KNaVF<sub>6</sub> (P4/nmm)
functional: DFT (r2SCAN)
cell volume: 280.1 Å³
number of atoms in the cell: 18
volume per atom: 15.56 Å³

C<sub>6</sub>H<sub>9</sub>NO<sub>7</sub>S (P-1)
functional: r2SCAN+rVV10
unit cell volume (48 atoms): 483.4 Å³

PtCu<sub>5</sub>Zn<sub>4</sub> (C2/m)
functional: DFT (r2SCAN)
unit cell volume: 253.4 Å³
number of formula units Z: 2
volume per atom: 12.67 Å³

NbW<sub>3</sub>S<sub>3</sub>Se<sub>5</sub> (Pm)
functional: PBE+D3(BJ)
unit-cell volume (Z = 1): 230.8 Å³

CuTlSeS (P-4)
functional: DFT (r2SCAN)
unit-cell volume (16 atoms): 383.0 Å³

fcc Cr
functional: DFT (PBE)
cell volume (4 atoms): 47.30 Å³

Ho2SiBr2 (R-3m)
functional: r2SCAN+D4
unit cell volume (hexagonal axes): 425.4 Å³
number of formula units Z: 3
volume per atom: 28.36 Å³

Ca<sub>3</sub>ZnSc<sub>3</sub>S<sub>8</sub> (R-3m)
functional: DFT (r2SCAN)
volume of the unit cell (hexagonal axes): 941.9 Å³
number of formula units Z: 3